Compound	Symmetry	Case	expt.	Method	Remark	Result
orthorhombic SrMg5Zn3	Cmcm	-	-	r²SCAN	-	E_f -0.08 eV per atom
Rb3Pb2NpTe6	C2/m	-	-	r2SCAN+rVV10	-	magnitude of the Np spin magnetic moment with spin-orbit coupling 3.04 μB
Cm(CN2)F	Cmcm	-	-	HSE	-	calculated bandgap 4.10 eV
monoclinic MnAsTe4	P2/m	-	-	r2SCAN+rVV10	-	magnitude of the Mn spin magnetic moment with spin-orbit coupling 3.45 μB; magnitude of the Te spin magnetic moment with spin-orbit coupling 0.14 μB; net spin moment with SOC 2.66 μB per formula unit
monoclinic Mg2GaSi	P21/m	-	-	r²SCAN	-	optical absorption per unit volume of a small spherical particle in water between 400 and 700 nm 5.9 μm²/μm³; optical absorption per unit volume of a small spherical particle in water between 700 and 1350 nm 6.8 μm²/μm³
a-Ti25.5Bi9.4O65.1	-	-	-	r2SCAN+rVV10	a learned potential made the glass; this method failed its lab check; its conductivities tend to be low	κAF at room temperature 0.906 W m-1 K-1; 300 K thermal diffusivity 0.369 mm²/s
tetragonal Tl2MnGeTe4	I-42m	temp. 300 K	-	r2SCAN+rVV10	-	frequency below which phonons contribute 50% of κL 23 1/cm; frequency below which phonons contribute 90% of κL 85 1/cm
monoclinic Ca2GdRuO6	Pc	-	-	HSE	-	calculated minimum vertical gap between the valence and conduction bands 2.89 eV
monoclinic BaZnSiO4	Cm	-	-	r²SCAN	-	density of states effective mass for electrons 0.44 m0; electron effective density of states (Nc) at room temperature 7.3e+18 cm⁻³; energy distance from the lowest conduction band to the next 2.22 eV; effective mass of holes 2.6 m0; hole DOS mass mdh 3.8 m0; valence-band effective DOS at room temperature 1.9e+20 cm⁻³
tetragonal Cu2InBSe4	I-4	-	-	r2SCAN+rVV10	-	cell volume per atom 20.3 Å3/atom
cubic TbNi4Au	F-43m	-	-	r²SCAN	4f moments left out	logarithmic derivative of the magnetic moment with respect to volume 1.70; bulk modulus −V(∂P/∂V) 160 GPa
Fd-3m Ge(100) grown on Fd-3m C(100)	-	-	-	r2SCAN+rVV10	-	minimum atom–atom distance between film and substrate 1.95 Å
YLF (LiYF4)	-	holes	-	r2SCAN+SOC	The holes are so heavy that they may hop rather than move in bands, which the calculation assumes	(PF/τ)_max (300 K) 17 ×10¹⁰ W/(m K² s); (PF/τ)_max (600 K) 17 ×10¹⁰ W/(m K² s); (PF/τ)_max (900 K) 16 ×10¹⁰ W/(m K² s)
Sr2ScGaS5	Cmc21	Sr on Sc's site	-	r2SCAN with HSE06 band edges	further charges may be stable	N_unpaired (q = 0) 1; N_unpaired (q = -1) 0.00
monoclinic BaSr(O2)2	C2/m	(001) face, terminated by O over Ba, from the bulk band edges	-	HSE	-	surface ionization potential (IP) 3.91 eV
La6Al2SiSe14	P3	-	-	r2SCAN+rVV10	-	average Bader volume of La 21.6 Å3; average Bader volume of Al 5.9 Å3; average Bader volume of Si 7.9 Å3; average Bader volume of Se 32.4 Å3
BaMg6	Pnma	-	-	r²SCAN	-	resistivity × MFP, worst axis 41.3 ×10⁻¹⁶ Ω m²
cubic NdBe13	Fm-3c	-	density 3.126 g/cm³ (X-ray density)	r²SCAN	-	G 127 GPa; tensile modulus 277 GPa; Poisson coefficient 0.09; volumetric mass density 3.17 g cm⁻³; bulk modulus −V(∂P/∂V) 111 GPa; universal anisotropy index (5G_V/GR + KV/KR − 6) 0.00
orthorhombic Cu5AuZn6	Cmmm	-	-	r²SCAN	-	plasma frequency ωp 8.49 eV; rms Fermi velocity ⟨v_F²⟩^(1/2) 12.2 ×10⁵ m/s; ρλ 8.58 ×10⁻¹⁶ Ω m²; lowest Drude plasma frequency 8.27 eV; largest principal value of ωp 8.64 eV; resistivity–mean free path product along the best axis 8.25 ×10⁻¹⁶ Ω m²
orthorhombic Ag2SiS3	Cmc21	holes	-	r2SCAN+SOC	-	thermopower at 900 K for a doping level of 1e+18 cm⁻³ 689 μV K⁻¹; thermopower at 900 K for a doping level of 1e+19 cm⁻³ 491 μV K⁻¹; thermopower at 900 K for a doping level of 1e+20 cm⁻³ 295 μV K⁻¹; thermopower at 900 K for a doping level of 1e+21 cm⁻³ 128 μV K⁻¹
orthorhombic Sr2ZnSnSe5	Cmc21	-	-	HSE	-	calculated bandgap 0.64 eV
trigonal Zn6ScHfN6	P-3m1	-	-	r²SCAN	-	polarization contrast in reflectance at 633 nm 7 points; avg. imaginary dielectric constant from band-to-band transitions (800–2500 nm) 2.1; mean absorption cross section per unit volume of a small sphere in water at wavelengths from 700 to 1350 nm 9.7 μm² per μm³; mean absorption cross section per unit volume of a small sphere in water at wavelengths from 400 to 700 nm 3.9 μm² per μm³
monoclinic CsSrNbSe4	P21/m	-	-	HSE	-	calculated minimum vertical gap between the valence and conduction bands 2.53 eV; calculated Eg^SOC 2.44 eV
orthorhombic MgGaAlO4	Imma	-	-	r²SCAN	-	dE_g/dP 41.4 meV/GPa; calculated slope of Eg versus the natural logarithm of volume -8.42 eV; calculated slope of the minimum direct gap vs. ln(V/V0) -8.37 eV; bulk modulus −V(∂P/∂V) 204 GPa